Simulation summary

MgZrO3 (#148) by r2SCAN → volume of the unit cell (hexagonal axes, 30 atoms) 347.1 Å³
antifluorite Li2S (Fm-3m) by PBE → unit cell volume 186.3 Å³, number of atoms in the cell 12, volume per atom 15.52 Å³
Ga2AlAs3 (#156) by r2SCAN → cell volume (Z = 2) 273.6 Å³
PbSnSSe (Pmm2) by SevenNet-l3i5 (machine-learned potential) → cell volume (4 atoms) 113.0 Å³
Ga4PSb3 (#38) by vdW-DF-cx → unit cell volume 437.4 Å³, number of formula units Z 2
ScAu2Zn (#225) by r2SCAN → unit cell volume 277.9 Å³, number of formula units Z 4, volume per atom 17.37 Å³
Rh5Zn4Ge (#123) by r2SCAN → unit-cell volume 133.9 Å³, number of atoms in the cell 10, volume per atom 13.39 Å³
Y2RuOs3 (P63/mmc) by r2SCAN → cell volume 214.1 Å³, number of formula units Z 2, volume per atom 17.84 Å³
B6AlInSb6As2 (#42) by PBEsol → conventional cell volume (64 atoms) 1259 Å³
Na3CrO4 (I-42m) by PET-OMat-S (machine-learned potential) → cell volume V (16 atoms) 244.2 Å³
IrCuAl2 (#67) by r2SCAN → unit cell volume (Z = 4) 212.6 Å³
Cs2Sb2TeSe3 (P1) by r2SCAN → volume of the conventional unit cell (8 atoms) 343.9 Å³
La3MnSb (#99) by r2SCAN-L → unit cell volume (Z = 1) 144.2 Å³
BaSnPCl (#160) by PET-OMat-S (machine-learned potential) → volume of the unit cell (hexagonal axes, Z = 3) 410.6 Å³, volume per atom 34.21 Å³
La3Au3SbAs2H3 (R3) by PBEsol → unit-cell volume (hexagonal axes, 36 atoms) 675.8 Å³
ZrAuCu4 (#216) by r2SCAN+rVV10 → unit cell volume 327.3 Å³, number of formula units Z 4, volume per atom 13.64 Å³
CdZnHg2Se3Te (Cm) by PET-OMAD-S (machine-learned potential) → unit cell volume 452.6 Å³, number of formula units Z 2, volume per atom 28.28 Å³
BaSrB2F10 (#44) by HSE06 → unit cell volume (28 atoms) 375.4 Å³, volume per atom 13.41 Å³
HoNi4Zn (#216) by r2SCAN → unit cell volume 316.6 Å³, number of atoms in the cell 24
ScBiO3 (#194) by PET-MAD-S 1.6 (machine-learned potential) → unit cell volume 153.4 Å³, number of formula units Z 2
Cu2GeS3 (#44) by PET-OMat-S (machine-learned potential) → cell volume 225.7 Å³, number of formula units Z 2
ZnTeO3 (Pnma) by PBEsol → conventional cell volume 237.7 Å³, number of atoms in the cell 20
omega-Mo by SevenNet-0 (machine-learned potential) → volume of the conventional unit cell (3 atoms) 48.15 Å³
CuAu-I-type PtMn by PBEsol (remark: not the ground state) → conventional cell volume 28.77 Å³, number of formula units Z 1